We ran r²SCAN with spin–orbit coupling on conduction-band electrons in IrF$_3$ [R-3c, no. 167] (remark: The undoped crystal's own electrons and holes change the coefficient by 10 μV/K or more up to 10¹⁸ per cm³ at 900 K, and the second set's often at heavier doping and lower temperature too. Those values hang on the gap, and on giving electrons and holes the same relaxation time. r2SCAN usually makes a gap too narrow. HSE06 gives these bands a gap of 3.11 eV) and found that its Seebeck coefficient at 300 K (doping 1e+18 per cm³) is -800 μV/K, its Seebeck coefficient at 300 K (doping 1e+19 per cm³) is -602 μV/K, its Seebeck coefficient at 300 K (doping 1e+20 per cm³) is -404 μV/K and its Seebeck coefficient at 300 K (doping 1e+21 per cm³) is -211 μV/K. When conduction-band electrons in Ag$_2$MgP$_2$S$_6$ [C2/c, no. 15] is calculated with HSE06 with spin–orbit coupling, the Seebeck coefficient at 300 K (doping 1e+18 per cm³) is -439 μV/K, the Seebeck coefficient at 300 K (doping 1e+19 per cm³) is -244 μV/K, the Seebeck coefficient at 300 K (doping 1e+20 per cm³) is -88 μV/K and the Seebeck coefficient at 300 K (doping 1e+21 per cm³) is -26 μV/K. When holes in the valence band of BaAl$_2$Ti$_2$O$_8$ [P-3, no. 147] is calculated with HSE06 with spin–orbit coupling, the Seebeck coefficient at 300 K (doping 1e+18 per cm³) is 782 μV/K, the Seebeck coefficient at 300 K (doping 1e+19 per cm³) is 584 μV/K, the Seebeck coefficient at 300 K (doping 1e+20 per cm³) is 386 μV/K and the Seebeck coefficient at 300 K (doping 1e+21 per cm³) is 194 μV/K. When holes in the valence band of LaCuSn [P6$_3$/mmc, no. 194] is calculated with HSE06 with spin–orbit coupling, the Seebeck coefficient at 300 K (doping 1e+18 per cm³) is -11 μV/K, the Seebeck coefficient at 300 K (doping 1e+19 per cm³) is -11 μV/K and the Seebeck coefficient at 300 K (doping 1e+20 per cm³) is -11 μV/K. We ran r²SCAN with spin–orbit coupling on electrons in Mg2ScNbN4 [P2/m] (remark: The undoped crystal's own electrons and holes change the coefficient by 10 μV/K or more up to 10¹⁸ per cm³ at 600 K and up to 10¹⁹ at 900 K, and the second set's often at heavier doping and lower temperature too. Those values hang on the gap, and on giving electrons and holes the same relaxation time. r2SCAN usually makes a gap too narrow. HSE06 gives these bands a gap of 1.08 eV) and found that its Seebeck coefficient at 300 K (doping 1e+18 per cm³) is -381 μV/K, its Seebeck coefficient at 300 K (doping 1e+19 per cm³) is -195 μV/K and its Seebeck coefficient at 300 K (doping 1e+20 per cm³) is -68 μV/K. We ran HSE06 with spin–orbit coupling on holes in the valence band of AgZnInSe$_3$ [Cm, no. 8] and found that its Seebeck coefficient at 300 K (doping 1e+18 per cm³) is 555 μV/K, its Seebeck coefficient at 300 K (doping 1e+19 per cm³) is 357 μV/K, its Seebeck coefficient at 300 K (doping 1e+20 per cm³) is 165 μV/K and its Seebeck coefficient at 300 K (doping 1e+21 per cm³) is 28 μV/K. We ran r²SCAN with spin–orbit coupling on holes in the valence band of Bi$_3$ScS$_6$ [P2$_1$/m, no. 11] (remark: The undoped crystal's own electrons and holes change the coefficient by 10 μV/K or more up to 10¹⁹ per cm³ at 900 K, and the second set's often at heavier doping and lower temperature too. Those values hang on the gap, and on giving electrons and holes the same relaxation time. r2SCAN usually makes a gap too narrow. HSE06 gives these bands a gap of 1.07 eV) and found that its Seebeck coefficient at 300 K (doping 1e+18 per cm³) is 516 μV/K, its Seebeck coefficient at 300 K (doping 1e+19 per cm³) is 320 μV/K, its Seebeck coefficient at 300 K (doping 1e+20 per cm³) is 140 μV/K and its Seebeck coefficient at 300 K (doping 1e+21 per cm³) is 35 μV/K. When conduction-band electrons in BaO$_2$ [C2/c, no. 15] is calculated with r²SCAN with spin–orbit coupling, the Seebeck coefficient at 300 K (doping 1e+18 per cm³) is -536 μV/K, the Seebeck coefficient at 300 K (doping 1e+19 per cm³) is -339 μV/K, the Seebeck coefficient at 300 K (doping 1e+20 per cm³) is -156 μV/K and the Seebeck coefficient at 300 K (doping 1e+21 per cm³) is -50 μV/K.